## SrSn4 (C2/c), Sb-for-Sn substitution (Sb_Sn) (11-fold site), 1 of 24 replaced
HSE06 results
density of states within about 0.4 eV of the Fermi level: 0.412 states/eV per atom